First-principles data

r2SCAN gives PuGa<sub>2</sub> in #191 a plasma frequency of 3.35 eV, a rms Fermi velocity of 3.61 ×10⁵ m/s, a resistivity times mean free path of 17.6 ×10⁻¹⁶ Ω m², a lowest plasma frequency of 3.34 eV, a highest plasma frequency of 3.37 eV and a resistivity times mean free path along best axis of 17.3 ×10⁻¹⁶ Ω m².
r2SCAN gives TiTa<sub>2</sub>Be<sub>9</sub> in #166 a plasma frequency of 2.98 eV, a rms Fermi velocity of 3.27 ×10⁵ m/s, a resistivity times mean free path of 20.1 ×10⁻¹⁶ Ω m², a lowest plasma frequency of 2.65 eV, a highest plasma frequency of 3.13 eV and a resistivity times mean free path along best axis of 18.3 ×10⁻¹⁶ Ω m².
r2SCAN gives MnPd<sub>9</sub>Al<sub>2</sub> in #123 a plasma frequency of 4.23 eV, a rms Fermi velocity of 3.61 ×10⁵ m/s, a resistivity times mean free path of 11.6 ×10⁻¹⁶ Ω m², a lowest plasma frequency of 3.77 eV, a highest plasma frequency of 4.44 eV and a resistivity times mean free path along best axis of 11.0 ×10⁻¹⁶ Ω m².
r2SCAN predicts that TaFeIr<sub>2</sub> in #123 has a plasma frequency of 4.21 eV, a rms Fermi velocity of 5.13 ×10⁵ m/s, a resistivity times mean free path of 15.0 ×10⁻¹⁶ Ω m², a lowest plasma frequency of 3.60 eV, a highest plasma frequency of 5.23 eV and a resistivity times mean free path along best axis of 9.43 ×10⁻¹⁶ Ω m².